DFT results

| Formula | Symmetry | System | Method | Remark | Result |
|---|---|---|---|---|---|
| non-crystalline Hf₀.₆₈Al₀.₃₂O₁.₄₅₅N₀.₂₅₇ | - | - | r2SCAN+rVV10 | a learned potential made the glass | density (d) 8.019 g/cm^3; modulus of elasticity 157.521 GPa; average cation CN 5.649; mean nearest-neighbour bond distance 2.041 angstrom; formation energy per atom (E_form) -3.241 eV atom⁻¹ |
| pseudowollastonite-type strontium germanate(110) surface | C2/c | top layer half a plane of SrO₂, then O, from the bulk band edges | hybrid DFT (HSE06) | - | surface electron affinity (EA) 1.72 eV |
| ML arsenene/VS₂ interface | - | - | r2SCAN+rVV10 | - | unrelaxed separation energy per unit area 0.290 J/m²; interlayer distance 3.27 angstrom; work function Φ of the contact 5.68 eV; sheet-induced vacuum level shift -0.528 eV |
| iron fluorosulfate (Fe(SO₄)F) | C2/c | (101̄)-oriented surface, top layer O, then FeSO₂F, from the bulk band edges | r2SCAN+U | - | surface electron affinity (EA) 6.20 eV |
| lanthanum lutetium oxide (LaLuO₃) | R3̄ | at a temperature of 600 K | DFT (r2SCAN) | - | κL 3.2 W/(m·K); phonon thermal conductivity of the isotopically pure crystal 3.2 W/(m·K); phonon thermal conductivity for a grain size of 100 nm 2.4 W/(m·K); lattice thermal diffusivity 1.3 mm²/s; isochoric heat capacity per unit volume 2.55 MJ/(m³ K); heat-capacity-weighted anharmonic phonon linewidth as a percentage of frequency 5.9 |
| Li₃NaS₂ | P4̄m2 | - | PET-MAD-S 1.6+D3(BJ) (machine-learned potential) | - | orientation-averaged phonon thermal conductivity at room temperature 3.536 W/(m·K); lattice thermal conductivity perpendicular to the c axis at room temperature 3.993 W/(m·K); c-axis phonon thermal conductivity κph at room temperature 2.623 W/(m·K); isotropic average of the lattice thermal conductivity tensor at room temperature in the absence of isotopic disorder 3.580 W/(m·K) |
| zinc-blende AlP | F-43m | at 600 K | DFT (r2SCAN) | - | median mean free path (MFP) of heat-conducting phonons 75 nm; median group velocity of heat-carrying phonons 4.3 km/s; thermal-conductivity-weighted median phonon lifetime 13 ps |
| SrBa₄Te₅ | R3̄m | conduction-band electrons | r2SCAN + spin-orbit coupling | - | peak thermoelectric power factor per relaxation time at room temperature 9.9 ×10¹⁰ W/(m K² s); peak thermoelectric power factor per relaxation time at 600 K 22 ×10¹⁰ W/(m K² s); peak thermoelectric power factor per relaxation time at 900 K 40 ×10¹⁰ W/(m K² s) |
| PdCuP | F-43m | - | hybrid DFT (HSE06) | - | computed bandgap 0.00 eV |
| Sr3InP | C2/m | - | r2SCAN+rVV10 | - | imaginary dielectric function ε2 (interband only) at 0.5 eV 8.1; imaginary dielectric function ε2 (interband only) at 0.75 eV 10; imaginary dielectric function ε2 (interband only) at 1 eV 8.7; imaginary dielectric function ε2 (interband only) at 1.25 eV 8.6; imaginary dielectric function ε2 (interband only) at 1.5 eV 11; imaginary dielectric function ε2 (interband only) at 2 eV 12 |
| TiTl₂O₃ | Pnma | - | DFT (r2SCAN) | - | total (electronic + ionic) dielectric constant 14.1 |
| Sr₂NaKBr₆ | R3 | - | DFT (PBEsol) | - | hole eff. mass (directional harmonic avg.) 1.181 mₑ; G_VRH 5.99 GPa; E_Hill 16.25 GPa; stiffness matrix element C11 27.26 GPa; stiffness matrix element C12 16.60 GPa; stiffness matrix element C13 14.97 GPa |
| TaRb₃S₄ | Pnma | - | r2SCAN+rVV10 | - | V/N 31.5 Å3/atom |
| SrLi₂Na₂P₂ | R3̄m | - | DFT-LDA | - | average electron effective mass 0.38 mₑ |
| Rb2HgU3S8 | Cm | - | hybrid DFT (HSE06) | - | computed bandgap 0.17 eV |
| non-crystalline 28.2Nb₂O₅-48.7TiO₂-14.1WO₃-9SiO₂ (mol%) | - | - | r2SCAN+rVV10 | a learned potential made the glass | amorphous limit of thermal conductivity (Cahill–Pohl) at room temperature 0.86 W/(m·K); Cahill–Pohl κ_min(T → ∞) 0.94 W/(m·K); longitudinal wave velocity 4.64 km/s; shear wave speed 2.56 km/s |
| Ti6Ga2C | Fm-3m | - | DFT (r2SCAN) | - | μ_0M_s 0.26 T; spin polarisation at the Fermi level -10 % |
| Al₄PdBa₂Si₃ | P4̄m2 | - | DFT (r2SCAN) | - | Vzz(Ba) -3.68 ×10²¹ V/m²; EFG asymmetry parameter η at the Ba site 0.97; absolute value of the nuclear quadrupole coupling constant of barium 21.0 MHz; maximum barium nuclear quadrupole resonance (NQR) frequency 12.0 MHz; Vzz(Pd) -7.07 ×10²¹ V/m²; EFG asymmetry parameter η at the Pd site 0.00 |
| Sn₄AuCs₃ | Pmmn | - | DFT (r2SCAN) | - | number of electrons in occupied 5p states per Cs atom 6.0; VBM-referenced center of mass of the occupied Cs 5p partial DOS -9.61 eV; number of electrons in occupied 5d states per Au atom 9.7; VBM-referenced center of mass of the occupied Au 5d partial DOS -3.83 eV; number of electrons in occupied 5s states per Sn atom 1.6; VBM-referenced center of mass of the occupied Sn 5s partial DOS -6.09 eV |
| C12H15O2S4Sb | P-1 | - | r2SCAN+rVV10 | - | Vzz(Sb) -45.8 ×10²¹ V/m²; EFG asymmetry parameter η at the Sb site 0.29; absolute value of the nuclear quadrupole coupling constant of antimony 602 MHz; maximum antimony nuclear quadrupole resonance (NQR) frequency 178 MHz |
| Cu₂La₂O₅ | P4₂/m | - | BEEF-vdW | - | DOS within ~0.4 eV of EF 0.394 states/eV per atom |
| Rh(111) on top of Cu₃Ge(100) | - | - | r2SCAN+rVV10 | - | ideal work of separation 4.12 J/m²; closest atomic contact across the interface 2.53 angstrom; ΔΦ (Rh relative to Cu₃Ge) 0.39 eV |
| W₃HfC₂As₂ | P3m1 | - | HSEsol+SOC | - | computed bandgap 0.00 eV |
| IrNi₅Co₆ | Cmmm | - | DFT (r2SCAN) | - | μ_0M_s 1.38 T; spin polarisation at the Fermi level -55 % |